Calculated properties

We ran the study of a defect (r²SCAN, against HSE06's band edges) on interstitial C in δ′-strontium metasilicate (P2_1/c) and found that its mid-gap defect formation energy in the most favourable chemical-potential limit is 5.18 eV and its energy to form the interstitial from its elemental reservoir at a mid-gap Fermi level is 5.18 eV.